We ran PET-OMat-S (machine-learned potential) on Hg3NI3 (Pm) (remark: without LO-TO splitting) and found that its maximum zone-center phonon frequency (no LO-TO splitting) is 487 1/cm.

When BaHfS3 (Pnma) is calculated with r2SCAN, the electron Fröhlich parameter αe is 1.82, the conduction-band polaron binding energy is 59 meV, the polaron mass for electrons is 0.86 m_0, the Fröhlich α (holes) is 1.93, the hole polaron binding energy is 64 meV and the hole polaron effective mass is 1.0 m_0.

We ran r2SCAN+U on Li2FeTiO4 (Cc) and found that its a-axis electron effective mass is 1.1 m_0 and its electron effective mass along [010] is 1.3 m_0.

When ZnBeSe2 (I-42d) (temperature: 300) is calculated with r2SCAN+rVV10, the c-axis lattice thermal conductivity at 300 K from the Boltzmann transport equation with r2SCAN is 18.16 W/(m·K).

We ran r2SCAN on Rb2GeW3O12 (C2) and found that its E above hull is 0.0 meV atom⁻¹, its E_coh per atom is 5.81 eV/atom, its ρ is 6.25 g/cc and its formation energy with SOC is -2.282 eV/atom.

When NiMn2O6 (C2/m) is calculated with r2SCAN+U+rVV10, the bulk elastic modulus is 80 GPa.

When a fluorine-site vacancy (VF) in α-KHF2 (I4/mcm) is calculated with DD-RSH-CAM, the (+1/-1) thermodynamic transition level above the valence band edge is 10.24 eV and the (+1/-1) thermodynamic transition level below the conduction band edge is 3.79 eV.

When MgZn2O3 (Cc) is calculated with r2SCAN, the stiffness matrix element C46 is -24.7 GPa.

We ran PBEsol on CoPtPd2 (Pmmm) and found that its νH is 0.330, its speed of sound (longitudinal, polycrystalline) is 4.958 km s⁻¹, its polycrystalline shear wave velocity is 2.501 km s⁻¹ and its θD from the mean sound velocity is 347.6 K.

We ran r2SCAN on SrAgBiSe3 (P21/m) and found that its a is 8.637 Å, its b-axis lattice constant is 4.230 Å and its cell parameter along the c axis is 9.308 Å.

We ran r2SCAN on KPtIO6 (P312) and found that its upper limit of the phonon spectrum is 679 1/cm, its maximum ωLO(Γ) is 679 1/cm, its ⟨ωph⟩ is 379 1/cm, its Debye temperature θD from the average phonon frequency is 727 K, its widest gap in the phonon density of states is 109 1/cm and its energy of zero-point lattice vibrations is 70.5 meV atom⁻¹.

We ran r2SCAN on HfB (Cmcm) and found that its net magnetic moment μ is 0.00 Bohr magnetons per atom.

When Pt2Se (Pm) is calculated with r2SCAN+rVV10 (remark: the magnetic order is undecided), the largest atomic magnetic moment is 0.16 μ_B, the saturation magnetic polarisation Js is 0.02 T, the Fermi-level spin polarization magnitude is 3 % and the energy of the lowest non-ferromagnetic order relative to the ferromagnetic state is 0.0 meV per magnetic atom.

When AgZnAsO4 (I-4) is calculated with r2SCAN, the high-frequency dielectric constant ε∞ is 3.45, the ionic permittivity is 4.27, the n is 1.86, the birefringence δ is 0.064, the sub-bandgap reflectance is 0.090 and the clamped-ion polarisability is 10.9 Å³ per formula unit.

We ran r2SCAN on BaPdRhO6 (P312) (at 600 K) and found that its a-axis lattice thermal conductivity of a single 100 nm grain is 3.1 W/(m·K), its lattice thermal conductivity κL of an individual 100 nm crystallite along the b axis is 3.1 W/(m·K) and its lattice thermal conductivity along the c axis within a single 100 nm grain is 1.2 W/(m·K).

We ran r2SCAN + SOC on hole transport in famatinite (Cu3SbS4) (remark: The undoped crystal's own electrons and holes change the coefficient by 10 μV/K or more up to 10²¹ per cm³ at 300 K, up to 10²¹ at 600 K and up to 10²¹ at 900 K, and the second set's often at heavier doping and lower temperature too. Those values hang on the overlap, and on giving electrons and holes the same relaxation time. r2SCAN can close a real gap. HSE06 gives these bands a gap of 0.43 eV) and found that its largest ratio of power factor to scattering time at 300 K is 9.7 ×10¹⁰ W/(m K² s), its largest ratio of power factor to scattering time at 600 K is 29 ×10¹⁰ W/(m K² s) and its largest ratio of power factor to scattering time at 900 K is 42 ×10¹⁰ W/(m K² s).